DFT results

When iron oxyhydroxide in P2$_1$/c is calculated with r2SCAN+U, the total spin moment is 0.00 μB/formula unit.

We ran r2SCAN on Ti3CrAl2N2 in P63/mmc and found that its magnetic moment per formula unit is 0.00 μB.

When KMo$_3$Se$_3$ in P6$_3$/m is calculated with r2SCAN, the magnetic moment per formula unit is 0.00 μB.

We ran r2SCAN on YZr2Mo4Ge2Si2 in Immm and found that its net magnetic moment is 0.00 μB/formula unit.

We ran PBE on vacancy-ordered double perovskite cesium hexachloromolybdate(IV) and found that its total spin moment per formula unit is 2.00 μB.

When hexagonal Sc2ZnB6 in P6/mmm is calculated with r2SCAN, the net magnetic moment is 0.00 μB per formula unit.

We ran PBE+U on Mg$_{23}$Gd$_6$C in Fm$\bar{3}$m (remark: other calculations of this phase find no net moment) and found that its total spin moment is 45.12 μB per formula unit.

We ran r2SCAN on ZnAlSbTe in P2221 and found that its net magnetic moment is 0.00 μB per formula unit.

When Ti$_4$Fe$_2$Ir$_4$Pd$_2$ZnGa$_3$ in Fmm2 is calculated with HISS (remark: another spin order may be lower), the net moment per formula unit is 3.95 μB.

When L12 CrPt$_3$ in Pm$\bar{3}$m is calculated with HSEsol (remark: in its own antiferromagnetic order), the total spin moment per formula unit is 0.00 μB.

When MgCdS2 in Pna21 is calculated with r2SCAN, the net magnetic moment is 0.00 μB per formula unit.

When ScWReO$_8$ in P3m1 is calculated with rev-vdW-DF2, the net moment is 0.00 μB/formula unit.

We ran revPBE on La$_2$NiAlO$_6$ in P4/mmm (remark: doubtful) and found that its net magnetic moment is 0.4 μB/formula unit.

We ran r2SCAN+U on Y$_7$Cu$_{16}$TaO$_{32}$ in C2 (remark: the magnetic order is undecided) and found that its magnetic moment is 10.00 μB/formula unit.

We ran r2SCAN on Na$_3$HfV$_2$Se$_6$ in C2/m and found that its magnetic moment is 0.00 μB per formula unit.

We ran HSE06+D3 on WSeS in P-3m1 and found that its total spin moment is 0.00 μB/formula unit.

We ran r2SCAN on tungsten dinitride in P6$_3$/mmc and found that its magnetic moment is 0.00 μB/formula unit.

When rhombohedral AuCrS2 in R-3m is calculated with HSE06 (remark: other calculations of this phase find no net moment), the magnetic moment is 3.0 μB/formula unit.

When RbTlBi$_2$S$_4$ in R$\bar{3}$m is calculated with r2SCAN+rVV10, the total spin moment is 0.00 μB/formula unit.

We ran r2SCAN on Cu3(PO4)2 in P-1 and found that its total magnetic moment is 0.00 μB per formula unit.

We ran r2SCAN on WGa in C2/m and found that its net moment per formula unit is 0.00 μB.

When Nb$_2$CoCu in P4/mmm is calculated with r2SCAN (remark: another spin order may be lower), the net moment is 1.93 μB/formula unit.

We ran r2SCAN on CaThAl4 in P6/mmm and found that its total magnetic moment per formula unit is 0.00 μB.

When CrSn2O6 in Pbcn is calculated with r2SCAN+U+rVV10 (remark: the magnetic order is undecided), the magnetic moment is 2.00 μB per formula unit.

When La$_8$NiZn$_7$C$_8$ in Cm is calculated with r2SCAN, the magnetic moment per formula unit is 0.00 μB.

When ErY$_{16}$Ni$_{15}$O$_{55}$F in R3m is calculated with r2SCAN+U (remark: 4f moments left out), the total magnetic moment per formula unit is 0.00 μB.

We ran r2SCAN on MnOs$_3$ in P6$_3$/mmc and found that its magnetic moment is 0.00 μB/formula unit.

When Sc$_4$AuSnC$_2$ in P$\bar{6}$m2 is calculated with r2SCAN, the M$_{tot}$ per f.u. is 0.70 μB.

When TaVP$_4$ in Cm is calculated with r2SCAN, the net moment per formula unit is 0.00 μB.

We ran r2SCAN on Zn$_3$BN$_3$ in P6$_3$/mmc and found that its net magnetic moment is 0.00 μB/formula unit.

When Ba$_8$HfTi$_7$O$_{24}$ in I4mm is calculated with r2SCAN+rVV10, the net moment is 0.00 μB/formula unit.

When CoTiO3 in R-3 is calculated with HSE06+D3 (remark: D3 may have made this false; in its own antiferromagnetic order), the total spin moment is 0.00 μB/formula unit.